Computed values

According to PET-OMat-S (machine-learned potential), Cr₂Au₅Si (No. 55) (remark: not the ground state) has a bulk modulus B of 115 GPa.